crystal & space group & method & colour parameter L* & a* (CIELAB colour) & yellowness (b*) & chroma in the CIE L*a*b* colour space \\
\hline
Sc2Ni2Ga3 & C2/m & r2SCAN & 76 & -2 & 2 & 3 \\